Computed values

At the r²SCAN+rVV10 level, CsAgCu2Br4 (I222) shows a convex hull distance ΔE_hull of 57 meV per atom, a cohesive energy per atom of 3.02 eV atom⁻¹ and a calculated density of 4.58 g/cm³.